Computed values

CeInNSe2 in R-3m, rhombohedral (carriers: electrons) was studied in HSE06 with spin-orbit coupling where it matters, at 300 K, where its density-of-states mass of the electrons in HSE06 equals 8.20 mₑ.
Within PET-OMAD-S (machine-learned potential), Cu2SnAs2 in I-42d, tetragonal is found to have a volume of 20.3 Å³/atom.
Within r2SCAN meta-GGA, 193Ir Mössbauer spectroscopy of Zr3Ir2Pd in Cmmm, orthorhombic is found to have an isomer shift against Ir metal (Ir) of 1.61 mm/s.
K2AuOH in P21/m, monoclinic was studied in r2SCAN meta-GGA, where its energy above hull equals 30 meV/atom, its cohesive energy equals 3.03 eV/atom, its density equals 4.19 g/cm³ and its formation energy with spin-orbit coupling equals -0.942 eV/atom.
Within r2SCAN meta-GGA, K2GeS6O21 in P-3, trigonal is found to have a distance to the next valence band of 0.00 eV.
Ba4PtSBr2 in P2/m was studied in r²SCAN+rVV10, where its states at the Fermi level equals 0.38 per eV per atom.
Holes in Ag2HgSnTe2S2 in C2 was studied in r²SCAN + SOC (remark: The undoped crystal's own electrons and holes change the coefficient by 10 μV/K or more up to 10¹⁸ per cm³ at 300 K, up to 10¹⁹ at 600 K and up to 10²⁰ at 900 K, and the second set's often at heavier doping and lower temperature too. Those values, of which some even have their sign reversed, hang on the gap, and on giving electrons and holes the same relaxation time. r2SCAN usually makes a gap too narrow. HSE06 gives these bands a gap of 0.58 eV), where its Seebeck coefficient at 300 K (doping 1e+18 per cm³) equals 373 μV/K, its Seebeck coefficient at 300 K (doping 1e+19 per cm³) equals 255 μV/K, its Seebeck coefficient at 300 K (doping 1e+20 per cm³) equals 148 μV/K and its Seebeck coefficient at 300 K (doping 1e+21 per cm³) equals 70 μV/K.
Mn2Co2NiIrAl2 in P-4m2 was studied in r2SCAN meta-GGA, where its volume equals 12.2 Å³/atom.
rhombohedral BiAlO3 (T = 300 K) was studied in r2SCAN meta-GGA, where its lattice thermal conductivity (a) equals 4.6 W/(m K), its lattice thermal conductivity (b) equals 4.6 W/(m K) and its lattice thermal conductivity (c) equals 5.1 W/(m K).
Within r2SCAN meta-GGA, ScAgGa in C2/m, monoclinic is found to have a field gradient Vzz (Ga) of 6.62 ×10²¹ V/m², a field gradient's asymmetry (Ga) of 0.37, a quadrupole coupling size (Ga) of 27.4 MHz and a highest NQR line (Ga) of 14.0 MHz.
Mg3Ir2PtIn3 in P-62m, hexagonal was studied in MS-PBEl, where its density of states within about 0.2 eV of the Fermi level equals 0.444 states/eV per atom.
Within r2SCAN meta-GGA, YMgAu in P-62m is found to have a states at the Fermi level per eV per atom of its element (Y 4d) of 1.19 and a states at the Fermi level per eV per atom of its element (Au 5d) of 0.060.